Crystal	Space group	Method	Magnetic moment [μB/formula unit]
yttrium chromate(V)	I4₁/amd	r2SCAN+rVV10	1.00